crystal, space group, method, result
NaInBr4, P2_12_12_1, DFT-HSE06, clamped-ion dielectric permittivity ε(∞) 3.18; refractive index 1.78; optical birefringence 0.023; sub-bandgap reflectance 0.079; electronic contribution to the polarizability 18.9 Å³ per formula unit
ordered Ba0.8Sr0.2Te, R-3m, HSE06+SOC, intrinsic a-axis conductivity per unit relaxation time (σ_a/τ) at T = 900 K 3.1e-05 ×10¹⁸ per Ω m s
InTa3Bi5, P6/mmm, DFT (LDA), density of states N(E) averaged over approximately E_F ± 0.2 eV 0.525 states/eV per atom
NiHgF6, R-3, DD-RSH-CAM, theoretical largest E_g near the Fermi energy 4.647 eV; theoretical E_LUMO − E_HOMO 4.647 eV